DFT results

LiIr (space group P-6m2, hexagonal) was studied in DFT (PBEsol), where its volume of the conventional unit cell equals 26.31 Å³ and its number of formula units Z equals 1. Hg$_{4}$InBr (space group P-1, triclinic) was studied in DFT (r2SCAN), where its cell volume V (Z = 1) equals 178.7 Å³. Within PBE+U, Co$_{2}$Bi$_{3}$O$_{7}$ (space group Cmc2$_{1}$, orthorhombic) is found to have a conventional cell volume of 654.7 Å³, a number of formula units Z of 4 and a volume per atom of 13.64 Å³. Within PET-OMAD-S (machine-learned potential), Ca2Ag (space group I4/mcm) is found to have a conventional cell volume of 354.6 Å³ and a number of atoms in the cell of 12. ordered Zr$_{0.25}$Ti$_{0.75}$O$_{2}$ (space group Cmmm, orthorhombic) was studied in rigid-ion Morse (force field), where its conventional cell volume (24 atoms) equals 265.0 Å³ and its volume per atom equals 11.04 Å³. Within DFT (PBE), MnPtNi$_{6}$ (space group P4/mmm, tetragonal) is found to have a unit cell volume (Z = 1) of 94.83 Å³ and a volume per atom of 11.85 Å³. Bi$_{2}$RuFeO$_{6}$ (space group R3, rhombohedral) was studied in MACE-MPA-0 (machine-learned potential), where its volume of the unit cell (hexagonal axes) equals 389.9 Å³ and its number of formula units Z equals 3. Within DFT (r2SCAN), PbGa$_{2}$Se$_{2}$Te$_{2}$ (space group Cccm, orthorhombic) is found to have a volume of the unit cell (Z = 4) of 838.2 Å³. Within DFT (PBE), Ta$_{2}$MoRh (space group Fm-3m, cubic) is found to have a unit cell volume of 263.4 Å³ and a number of formula units Z of 4. PdCu$_{5}$ (space group P-62m, hexagonal) was studied in BEEF-vdW, where its cell volume V (6 atoms) equals 77.88 Å³. PdIrGeSi (space group Pm, monoclinic) was studied in SevenNet-0 (machine-learned potential), where its cell volume V equals 125.7 Å³ and its number of atoms in the cell equals 8. MoNi$_{3}$As$_{3}$ (space group Pbam, orthorhombic) was studied in DFT (r2SCAN), where its cell volume V equals 399.3 Å³ and its number of formula units Z equals 4. AgIn (space group Pm, monoclinic) was studied in DFT (r2SCAN), where its unit cell volume equals 209.5 Å³ and its number of formula units Z equals 5. Within DFT (r2SCAN), YbAl$_{3}$ (space group Pm-3m, cubic) is found to have a volume of the conventional unit cell (Z = 1) of 73.96 Å³. Within HSEsol, Cs2GeI2Cl2 (space group Fmm2) is found to have a cell volume V of 1101 Å³ and a number of atoms in the cell of 28. Within DFT (r2SCAN), Ta3PdAu2Zn6 (space group Cmmm) is found to have a cell volume V (24 atoms) of 370.3 Å³. Within DFT (r2SCAN), Zn4BeO5 (space group I-4) is found to have a volume of the conventional unit cell of 211.6 Å³, a number of atoms in the cell of 20 and a volume per atom of 10.58 Å³. Within PET-MAD-S 1.6+D3(BJ) (machine-learned potential), CdCl$_{2}$ (space group R-3m, rhombohedral) is found to have a cell volume V (hexagonal axes) of 222.1 Å³ and a number of atoms in the cell of 9. B1 LiH was studied in optB86b-vdW, where its unit-cell volume equals 64.56 Å³ and its number of formula units Z equals 4. Within r²SCAN+rVV10, SrSb$_{2}$Te$_{4}$ (space group Cmcm, orthorhombic) is found to have a unit cell volume (Z = 4) of 953.1 Å³. Within DFT (r2SCAN), NaCa$_{2}$SiN$_{3}$ (space group C2/m, monoclinic) is found to have a volume of the unit cell of 373.0 Å³ and a number of atoms in the cell of 28. Within DFT (r2SCAN), Sc$_{4}$S$_{3}$ (space group I-43d, cubic) is found to have a unit-cell volume of 470.1 Å³ and a number of atoms in the cell of 28. Be$_{2}$ZnH$_{6}$ (space group C222, orthorhombic) was studied in PET-MAD-S 1.6 (machine-learned potential), where its cell volume V (18 atoms) equals 184.9 Å³ and its volume per atom equals 10.27 Å³. Within DFT (PBE), YMgNi (space group Cmcm, orthorhombic) is found to have a cell volume of 257.6 Å³ and a number of formula units Z of 4. RbLiHgTe$_{2}$ (space group I-4m2, tetragonal) was studied in DFT (PBEsol), where its conventional cell volume (10 atoms) equals 311.0 Å³ and its volume per atom equals 31.10 Å³. Cu$_{15}$TaNb$_{4}$S$_{20}$ (space group P-42m, tetragonal) was studied in DFT (r2SCAN), where its conventional cell volume (40 atoms) equals 809.6 Å³. Within r²SCAN+rVV10, VCl$_{5}$ (space group P-1, triclinic) is found to have a unit cell volume of 282.0 Å³ and a number of atoms in the cell of 12. Co$_{2}$UN$_{2}$ (space group P2$_{1}$/c, monoclinic) was studied in DFT (r2SCAN), where its unit cell volume equals 933.6 Å³ and its number of formula units Z equals 16. Sc$_{2}$Pt$_{6}$B (space group Fm-3m, cubic) was studied in DFT (PBEsol), where its unit-cell volume (Z = 4) equals 538.3 Å³. KVCl$_{4}$ (space group I4$_{1}$/amd, tetragonal) was studied in r²SCAN+U+rVV10, where its unit cell volume (Z = 4) equals 759.4 Å³. Hg2Cd2STe3 (space group Pmmm) was studied in DFT (PBEsol), where its volume of the unit cell equals 202.5 Å³ and its number of formula units Z equals 1. ScAlTa$_{2}$O$_{8}$ (space group P2, monoclinic) was studied in DFT (PBEsol), where its cell volume equals 130.0 Å³, its number of formula units Z equals 1 and its volume per atom equals 10.83 Å³.